crystal, space group, theory, result
TiFeF6, P-1, r2SCAN+U, valence-band separation E_v1 − E_v2 within the VBM spin channel 2.07 eV
Mn(C3H6O)2(SCN)2, P-1, r2SCAN+rVV10, valence-band separation E_v1 − E_v2 within the VBM spin channel 0.42 eV
Ru2PtBa6O12Cl2, P-3m1, DFT (r2SCAN), valence-band separation E_v1 − E_v2 within the VBM spin channel 0.01 eV
MnLi6Br8, Fm-3m, r2SCAN+U, valence-band separation E_v1 − E_v2 within the VBM spin channel 0.19 eV
UKCs2Br6, Fm-3m, r2SCAN+U, valence-band separation E_v1 − E_v2 within the VBM spin channel 0.00 eV; energy distance to the opposite-spin VBM 2.63 eV
Zr2Gd2O7, C2/m, DFT (r2SCAN), valence-band separation E_v1 − E_v2 within the VBM spin channel 0.13 eV
FeNa4KO4, Pbca, r2SCAN+U, valence-band separation E_v1 − E_v2 within the VBM spin channel 0.00 eV
WU3K2O12, P-1, r2SCAN+U, valence-band separation E_v1 − E_v2 within the VBM spin channel 0.89 eV; energy distance to the opposite-spin VBM 0.04 eV
CoNa5O2Te, P4/mmm, DFT (r2SCAN), valence-band separation E_v1 − E_v2 within the VBM spin channel 0.00 eV
C6H6ClCuNO3, P-1, r2SCAN+rVV10, valence-band separation E_v1 − E_v2 within the VBM spin channel 0.21 eV
SrCoTaO5, C2/c, r2SCAN+U, valence-band separation E_v1 − E_v2 within the VBM spin channel 0.00 eV
BaCo2V2O8, I41/acd, r2SCAN+U, valence-band separation E_v1 − E_v2 within the VBM spin channel 0.00 eV
OsTl2Cl6, C2/m, r2SCAN+rVV10, valence-band separation E_v1 − E_v2 within the VBM spin channel 0.36 eV
Na2CrCl4, P21/c, r2SCAN+U, valence-band separation E_v1 − E_v2 within the VBM spin channel 0.00 eV
CrCmO3, Pnma, r2SCAN+U, valence-band separation E_v1 − E_v2 within the VBM spin channel 0.00 eV
IrFeAcO6, P312, r2SCAN+U, valence-band separation E_v1 − E_v2 within the VBM spin channel 0.00 eV
Co2SeO3F2, Pnma, r2SCAN+U, valence-band separation E_v1 − E_v2 within the VBM spin channel 0.00 eV